Simulation summary

Calculations on Hf2Zr2In (space group P21/m) with r²SCAN yield a unit-cell volume of 223.7 Å³, a number of formula units Z of 2 and a volume per atom of 22.37 Å³. Calculations on trigonal Pt₃CuAg₂ (space group P3̄m1) with r2SCAN+rVV10 yield a unit-cell volume of 90.06 Å³ and a number of atoms in the cell of 6. Calculations on Pd9Al2In (space group Immm) with r²SCAN yield a unit-cell volume (Z = 2) of 361.0 Å³. With PBEsol, we obtain for monoclinic CdGa₂Se₄ (space group C2) a unit-cell volume of 353.9 Å³ and a number of atoms in the cell of 14. With PBE, we obtain for rock-salt TiN (space group Fm-3m) a unit-cell volume (Z = 4) of 76.72 Å³. With r2SCAN+rVV10, we obtain for PaN (space group Fm-3m) a unit-cell volume of 120.0 Å³ and a number of atoms in the cell of 8. With PBEsol, we obtain for tetragonal In₂PdNi (space group P4/mmm) a unit-cell volume of 64.46 Å³ and a number of atoms in the cell of 4. With r2SCAN+rVV10, we obtain for monoclinic BaSnSiS₄ (space group P2₁) a unit-cell volume (14 atoms) of 353.1 Å³. Calculations on cubic BaSrHfGeO₆ (space group F4̄3m) with r²SCAN yield a unit-cell volume of 508.8 Å³, a number of formula units Z of 4 and a volume per atom of 12.72 Å³. With r²SCAN, we obtain for NbC2 (space group P6/mmm) a unit-cell volume of 27.89 Å³ and a number of formula units Z of 1. With r²SCAN, we obtain for Hf3Ni3Ge2Si (space group P-62m) a unit-cell volume (9 atoms) of 133.7 Å³. With HISS, we obtain for cubic WPdNi₄ (space group F4̄3m) a unit-cell volume (24 atoms) of 276.7 Å³. With r2SCAN+rVV10, we obtain for tetragonal AlSbO₄ (space group I4₁md) a unit-cell volume (Z = 4) of 243.6 Å³. Calculations on monoclinic Mg₂Zn₃O₅ (space group C2/m) with MACE-MPA-0+D3(BJ) (machine-learned potential) yield a unit-cell volume (20 atoms) of 194.2 Å³ and a volume per atom of 9.710 Å³. Calculations on tetragonal Cd₄ZnSe₅ (space group I4̄m2) with PET-OMAD-S (machine-learned potential) yield a unit-cell volume of 538.2 Å³ and a number of formula units Z of 2. Calculations on Nb4MoAl (space group P4/mmm) with PBEsol yield a unit-cell volume of 100.6 Å³ and a number of formula units Z of 1. With r²SCAN, we obtain for monoclinic La₅Ti₂O₁₂ (space group C2/m) a unit-cell volume (Z = 2) of 576.5 Å³. With PBEsol+U, we obtain for tetragonal CsLiZnO₂ (space group I4̄m2) a unit-cell volume (Z = 2) of 145.6 Å³. With rev-vdW-DF2, we obtain for monoclinic InSeS (space group P2₁/c) a unit-cell volume (12 atoms) of 312.6 Å³. Calculations on Sr4ZnCdGe4O2S12 (space group P-4) with PBEsol yield a unit-cell volume (24 atoms) of 551.8 Å³. With HSE06, we obtain for monoclinic Fe₂Cr₃O₈ (space group C2/m) a unit-cell volume of 285.7 Å³ and a number of atoms in the cell of 26. Calculations on Mg2Cr(PO4)2 (space group P21/c) with r2SCAN+U yield a unit-cell volume of 341.6 Å³, a number of atoms in the cell of 26 and a volume per atom of 13.14 Å³. With HISS, we obtain for TiSi2-type RuAl₂ a unit-cell volume (24 atoms) of 322.8 Å³. Calculations on monoclinic Ho₂Ni₂Si (space group C2/c) with r²SCAN yield a unit-cell volume (20 atoms) of 346.2 Å³ and a volume per atom of 17.31 Å³. With r²SCAN, we obtain for rhombohedral Al₂O₃ (space group R3̄) a unit-cell volume (hexagonal axes) of 526.2 Å³, a number of formula units Z of 12 and a volume per atom of 8.770 Å³. Calculations on rhombohedral Fe₅BiO₈ (space group R3̄m) with PBE+U yield a unit-cell volume (hexagonal axes) of 514.1 Å³ and a number of formula units Z of 3. Calculations on monoclinic Tl₂Sn₃S₆ (space group C2/m) with r2SCAN+rVV10 yield a unit-cell volume (22 atoms) of 565.6 Å³ and a volume per atom of 25.71 Å³. With MACE-MPA-0 (machine-learned potential), we obtain for Au2Na3Ag3Se4 (space group Cm) a unit-cell volume of 647.2 Å³ and a number of formula units Z of 2. With PBEsol, we obtain for CsTaOCl4 (space group C2) a unit-cell volume (Z = 2) of 376.5 Å³. With optB88-vdW, we obtain for Sn3Ge3S2Se2Te2 (space group Cm) a unit-cell volume of 680.2 Å³ and a number of formula units Z of 2. With r2SCAN+rVV10, we obtain for tetragonal MgCdSiS₄ (space group I4̄) a unit-cell volume of 311.4 Å³, a number of atoms in the cell of 14 and a volume per atom of 22.24 Å³. Calculations on tetragonal Ti₅TaCo₄ (space group P4/mmm) with EAM (force field) yield a unit-cell volume (10 atoms) of 149.4 Å³ and a volume per atom of 14.94 Å³.